DFT results

At the r²SCAN level, LaSi3 (Cmcm) shows an E_above_hull of 221 meV per atom, an atomization energy per atom of 4.79 eV/atom, a DOS at E_F of 0.36 per eV per atom, a bare Sommerfeld coefficient of 3.44 mJ/(mol K²) and a calculated density of 4.31 g/cm3.
At the r²SCAN level, BiAu2Pd5 (I4/mmm, No. 139) shows an E_above_hull of 0.0 meV per atom, an atomization energy per atom of 3.89 eV/atom, a DOS at E_F of 0.51 per eV per atom, a bare Sommerfeld coefficient of 9.60 mJ/(mol K²), a calculated density of 14.16 g/cm3 and a formation energy per atom including spin-orbit coupling of -0.164 eV/atom.
According to r²SCAN, NbTiSi (Pnma, No. 62) has an E_above_hull of 78 meV per atom, an atomization energy per atom of 5.90 eV/atom, a DOS at E_F of 0.63 per eV per atom, a bare Sommerfeld coefficient of 4.47 mJ/(mol K²) and a calculated density of 5.74 g/cm3.
At the r²SCAN level, BaMg5Ga3 (Cmcm) shows an E_above_hull of 24 meV per atom, an atomization energy per atom of 2.38 eV/atom, a DOS at E_F of 0.39 per eV per atom, a bare Sommerfeld coefficient of 8.37 mJ/(mol K²) and a calculated density of 3.54 g/cm3.